At the DFT (r2SCAN) level, MnBa2TeO6 in #123 shows an E_f of -2.23 eV per atom.

At the r2SCAN+rVV10 level, InSeO3Cl in #61 shows an E_f of -1.31 eV per atom.

According to MACE-MPA-0 (machine-learned potential), CuLaSb in #109 has an E_f of -0.80 eV per atom.

At the SCAN level, OsSe4 in #12 (remark: doubtful: it includes the strain energy of another functional's geometry) shows an E_f of -0.01 eV per atom.

At the PBEsol+D3(BJ) level, ordered HgSe0.125S0.375Te0.5 in #5 (remark: doubtful: it includes the strain energy of another functional's geometry) shows an E_f of -0.14 eV per atom.

According to PET-MAD (a learned potential that was trained on r2SCAN), at its own relaxed structure and not DFT's, Si-wadeite (K2Si4O9) has an E_f of -2.87 eV per atom. Measurements on K2Si4O9 (triclinic, P-1) find a formation enthalpy of -4315.8 kJ/mol (298 K).

At the DFT (r2SCAN) level, PuNi3-type Ir3Y shows an E_f of -0.64 eV per atom.

At the DFT (r2SCAN) level, Pt2PdTi3 in #65 shows an E_f of -0.85 eV per atom.

According to DFT (PBEsol), HgPbSeTe in #156 has an E_f of -0.15 eV per atom.

At the hybrid DFT (HSE06) level, GaFe7 in #139 shows an E_f of -0.07 eV per atom.

At the r2SCAN+rVV10 level, CsAg2TaS4 in Ama2 shows an E_f of -0.91 eV per atom.

At the DFT (LDA) level, Rb2TlBr3 in Immm (remark: doubtful: it includes the strain energy of another functional's geometry) shows an E_f of -1.64 eV per atom.

According to r2SCAN+rVV10, Bi2ZnCa2 in #72 has an E_f of -0.77 eV per atom.

According to DFT (r2SCAN), Cs3TeF8 in I-42m has an E_f of -2.57 eV per atom.

According to DFT (r2SCAN), SnGa4Rh5 in #123 has an E_f of -0.64 eV per atom.

At the vdW-DF-cx level, NaNO3 in #155 shows an E_f of -1.22 eV per atom. As measured, NaNO3 (soda niter, R-3c) has a formation enthalpy of -111.54 kcal/mol (298 K).

At the rev-vdW-DF2 level, Ti2Na2Sb2O in #139 shows an E_f of -1.14 eV per atom.

At the r2SCAN+rVV10 level, C10H15LiO2S in #2 shows an E_f of -0.20 eV per atom.

At the hybrid DFT (HSE06) level, In3AuPt2La3 in #189 shows an E_f of -1.04 eV per atom.

At the RPA@r2SCAN level, YLaC4 in #123 (1:1 superlattice) (remark: doubtful: it includes the strain energy of another functional's geometry) shows an E_f of -0.28 eV per atom.

According to PET-MAD-S 1.6 (machine-learned potential), RhCuCs2F6 in #225 has an E_f of -2.25 eV per atom.

According to DFT (r2SCAN), ZnGaLa in #12 has an E_f of -0.61 eV per atom.

At the SCAN level, Co3SiAl2 in P4/mmm (remark: doubtful: it includes the strain energy of another functional's geometry) shows an E_f of -0.65 eV per atom.

At the DFT (r2SCAN) level, Rh5LuLaB4 in #42 shows an E_f of -0.75 eV per atom.

At the optB88-vdW level, Zr3Te2 in #139 (remark: doubtful: it includes the strain energy of another functional's geometry) shows an E_f of -0.72 eV per atom.

At the HSE06+D3(BJ) level, As2STe2 in #10 (remark: doubtful: it includes the strain energy of another functional's geometry) shows an E_f of 0.03 eV per atom.

At the DFT (PBEsol) level, AlIrCo3Ti3 in #20 shows an E_f of -0.61 eV per atom.

According to mBEEF, BaInSb in Pnma (remark: doubtful: it includes the strain energy of another functional's geometry) has an E_f of -0.86 eV per atom.

According to r2SCAN+rVV10, Ca4Te3Br2 in C2/m has an E_f of -2.01 eV per atom.

At the r2SCAN+rVV10 level, In7MnAg8Te12Se3I in #1 shows an E_f of -0.36 eV per atom.

According to DFT (r2SCAN), AgCo3La3 in #176 has an E_f of 0.01 eV per atom.

At the r2SCAN+rVV10 level, ordered BeTe0.8Se0.2 in #44 shows an E_f of -0.54 eV per atom.